DFT results

| crystal | symmetry | functional | result |
|---|---|---|---|
| RuPd₃SiGe₃ | Pm | PBEsol | volume of the conventional unit cell (8 atoms) 120.8 Å³ |
| Lu₃NiGa₂In₃ | P6̄2m | PBEsol | volume of the conventional unit cell (9 atoms) 179.6 Å³; volume per atom 19.96 Å³ |
| TlSbF6 | R-3 | optB86b-vdW | volume of the conventional unit cell (hexagonal axes, 24 atoms) 391.7 Å³ |
| cubic BaF2 | Fm-3m | PBE | volume of the conventional unit cell (Z = 4) 243.8 Å³ |
| ScHf₄Ti | Amm2 | MS2 | volume of the conventional unit cell (12 atoms) 253.2 Å³; volume per atom 21.10 Å³ |
| K₂CuAgHf₂Se₆ | Amm2 | SevenNet-0 (machine-learned potential) | volume of the conventional unit cell 608.4 Å³; number of atoms in the cell 24 |
| wurtzite GeC | P63mc | GFN1-xTB (tight binding) | volume of the conventional unit cell 49.71 Å³; number of formula units Z 2; volume per atom 12.43 Å³ |
| pyrite-type plumbic oxide | Pa3̄ | AM05 | volume of the conventional unit cell 156.0 Å³; number of atoms in the cell 12 |
| Fe₄Rh₅Zn | P4/mmm | PBEsol | volume of the conventional unit cell 130.5 Å³; number of atoms in the cell 10 |
| RbCaCO₃F | P6̄m2 | LDA | volume of the conventional unit cell 97.88 Å³; number of atoms in the cell 7 |
| marcasite-type ruthenium diphosphide | Pnnm | PET-OMAD-S (machine-learned potential) | volume of the conventional unit cell (6 atoms) 85.71 Å³; volume per atom 14.29 Å³ |
| NbPSe | Immm | r2SCAN | volume of the conventional unit cell (12 atoms) 211.1 Å³; volume per atom 17.59 Å³ |
| Zr₃CuAs | Cmcm | PET-MAD-S 1.6 (machine-learned potential) | volume of the conventional unit cell (Z = 4) 409.1 Å³ |
| BaIrGe₃ | I4mm | r2SCAN | volume of the conventional unit cell 213.1 Å³; number of formula units Z 2 |
| Sn₂Si₂O₇ | P1̄ | r2SCAN | volume of the conventional unit cell 552.6 Å³; number of formula units Z 4 |
| bismuth oxyselenide (Bi₂O₂Se) | I4/mmm | HSE06 | volume of the conventional unit cell 183.9 Å³; number of atoms in the cell 10 |
| MgTeO | R3 | PBE | volume of the conventional unit cell (hexagonal axes) 633.4 Å³; number of formula units Z 12 |
| gallium orthotantalate (GaTaO₄) | Pbcn | MACE-MPA-0 (machine-learned potential) | volume of the conventional unit cell 261.4 Å³; number of atoms in the cell 24; volume per atom 10.89 Å³ |
| In4NPAs2 | Pmm2 | GFN1-xTB (tight binding) | volume of the conventional unit cell (8 atoms) 193.0 Å³; volume per atom 24.13 Å³ |
| BaSrBeAs2 | Cmc21 | PET-OMAD-S (machine-learned potential) | volume of the conventional unit cell (Z = 4) 561.4 Å³ |
| Li₂PbNb₂O₇ | I4/mmm | WC | volume of the conventional unit cell (Z = 2) 285.1 Å³ |
| gallium monophosphide (GaP) | - | optB88-vdW | volume of the conventional unit cell 168.4 Å³; number of formula units Z 4; volume per atom 21.05 Å³ |
| NaCl-type scandium monoantimonide | - | r2SCAN | volume of the conventional unit cell (Z = 4) 203.5 Å³; volume per atom 25.44 Å³ |
| AuIn₂PuO₈ | C2/m | r2SCAN+U | volume of the conventional unit cell 322.3 Å³; number of atoms in the cell 24 |